Simulation summary

compound & symmetry & functional & remark & net moment [μB per formula unit] \\
\hline
BaMoCl6 & R-3 & r2SCAN+U+rVV10 & - & 2.0 \\
Pb$_{2}$HgO$_{2}$Cl$_{2}$ & C2/m, no. 12 & optB86b-vdW & - & 0.00 \\
Al$_{2}$BiAs & I$\bar{4}$2d, no. 122 & r2SCAN+rVV10 & - & 0.00 \\
NaAg$_{4}$Ga$_{2}$ & P4$_{2}$/mnm, no. 136 & r2SCAN & - & 0.00 \\
Li$_{2}$GeTe$_{3}$ & Imm2, no. 44 & HSE06 & - & 0.00 \\
K$_{2}$BaS$_{2}$ & P$\bar{3}$m1, no. 164 & HSE06 & - & 0.00 \\
Ce$_{3}$In$_{2}$ & Immm, no. 71 & PBEsol & another spin order may be lower & 2.21 \\
CrCoSeTe & P3m1, no. 156 & r2SCAN & another spin order may be lower & 5.00 \\
scheelite-type ScPO$_{4}$ & - & r2SCAN & - & 0.00 \\
AgC$_{2}$N$_{3}$ & P2$_{1}$/m, no. 11 & r2SCAN+rVV10 & - & 0.00 \\
RbHfO$_{3}$ & Pm$\bar{3}$m, no. 221 & r2SCAN & - & 1.0 \\
CuSc$_{2}$CrO$_{6}$ & C2/m, no. 12 & PBEsol & another spin order may be lower & 1.09 \\